According to r2SCAN+rVV10, Mn2SnS6 [C2/m] has a largest local spin moment inside an integration sphere of 3.04 Bohr magnetons.
At the r2SCAN level, CaLaIrO₆ [P3̄1c] shows an absolute value of the nuclear quadrupole coupling constant of lanthanum of 2.05 MHz, a highest-frequency La NQR line of 0.438 MHz, an electric field gradient Vzz at O of 6.24 ×10²¹ V/m², an electric field gradient asymmetry η at the oxygen nucleus of 0.30, an absolute value of the nuclear quadrupole coupling constant of oxygen of 3.86 MHz and a highest-frequency O NQR line of 1.14 MHz.
At the r2SCAN+rVV10 level, Rb₃AgS₂ [R3̄c] shows a minimum silver–sulfur bond distance d_min of 2.34 angstrom and a minimum rubidium–sulfur bond distance d_min of 3.34 angstrom.
According to r2SCAN, Sr2Pt3 [Immm] has a density of states at the Fermi energy including spin-orbit interaction of 0.30 per eV per atom.
At the r2SCAN level, CaSn(PO₄)₂ [C2/c] shows a strongest infrared line wavenumber of 940 cm-1, an IIR of the strongest band of 2270 km/mol, a sum of infrared (IR) band intensities of 8623 km/mol and a maximum polar LO phonon wavenumber of 1226 cm-1.
According to r2SCAN, ThPtSi [I41md] has a net magnetic moment μ of 0.00 Bohr magnetons per atom.
At the r2SCAN+U level, NiZrTeO6 [P-31c] shows a stiffness coefficient c11 of 284 GPa, a stiffness coefficient c12 of 152 GPa, a stiffness coefficient c13 of 74.2 GPa, a stiffness coefficient c33 of 166 GPa, a stiffness coefficient c44 of 52.5 GPa and a stiffness coefficient c15 of -13.6 GPa.
At the r2SCAN+rVV10 with HSE06 band edges level, the orthorhombic InGaN₂(010) [wurtzite (10-10)]/orthorhombic ZnSiN₂(010) heterointerface shows a band offset VBM(InGaN₂) − VBM(ZnSiN₂) of 0.22 eV and a band offset CBM(InGaN₂) − CBM(ZnSiN₂) of -3.07 eV.
According to r2SCAN, MnTi₃V₈O₂₈ [R3̄] has a modulus of rigidity of 38 GPa and a Young's modulus of 96 GPa.
At the r2SCAN level, Ga₃PAs₂ [I4̄m2] (remark: doubtful: two programs disagree under PBEsol) shows a c-axis phonon thermal conductivity κph at T = 300 K of 29.75 W/m-K.
According to r2SCAN, Mn₃FeCo₄ [P4/mmm] has an electric field gradient Vzz at Fe of -0.28 ×10²¹ V/m² and an electric field gradient asymmetry η at the iron nucleus of 0.00.
At the r2SCAN level, Ba₂HfReN₅ [P2₁/m] shows an enthalpy of formation of -1.20 eV atom⁻¹.